DFT results

NaIn2SbO6 in R3 | HSE06 hybrid DFT | calculated lowest direct bandgap 3.29 eV | bandgap calculated with spin–orbit coupling (SOC) 3.20 eV | calculated spin-orbit-corrected direct band-gap energy 3.28 eV
VCuZn6 in P4/mmm | TASK | density of states within about 0.2 eV of the Fermi energy 0.355 states/eV per atom
Bi3NiMn2O9 in No. 15 | r2SCAN+U | net magnetization 0.60 T | Fermi-level spin polarization 100 %
SnZn4Te5 in Imm2 | HSE06 hybrid DFT | ΔEf -0.46 eV atom⁻¹
Cs2NiBrCl5 in I4mm, +2.4% biaxial strain in the (001) plane, other dimensions held | r2SCAN meta-GGA | elastic strain energy 2.036 meV/atom | mean in-plane stress σ∥ (positive = tensile) 0.622 GPa
Y5Ru2Pt in No. 140 | r2SCAN meta-GGA | D(EF) with spin-orbit interaction 0.81 per eV per atom | SOC-corrected cohesive energy 5.28 eV atom⁻¹
VNiRh6 in No. 139 | r2SCAN meta-GGA | bare plasma frequency ωpl 5.50 eV | Fermi velocity vF (rms) 3.68 ×10⁵ m/s | ρ0λ product 6.68 ×10⁻¹⁶ Ω m² | minimum unscreened plasma frequency 3.74 eV | maximum plasma frequency 6.19 eV | resistivity–mean free path product along the best axis 5.38 ×10⁻¹⁶ Ω m²
C10H16N4O5 in C2/c | HSE06 hybrid DFT | calculated lowest direct bandgap 4.96 eV | bandgap calculated with spin–orbit coupling (SOC) 4.92 eV
hexagonal LiPd(10-11)/hexagonal GaN(10-10) | r2SCAN+rVV10 with HSE06 band edges (remark: this method failed a lab check: a barrier's change between two metals on one substrate) | electron barrier height 1.12 eV | hole barrier height 2.08 eV
BaPt2S3 in P41212, (001) surface, ending in S (out of BaS3) over 2 Pt, from the bulk band edges | HSE06 hybrid DFT | E_vac − E_VBM 6.18 eV
gamma-magnesium orthogermanate, magnesium self-interstitial | r2SCAN with HSE06 band edges (remark: further charges may be stable) | E(+2/0) - E_VBM 3.91 eV | E_CBM - E(+2/0) 1.31 eV
Ga3B2P2Sb3 in No. 119 | r2SCAN meta-GGA | density of states within about 0.2 eV of the Fermi energy 0.063 states/eV per atom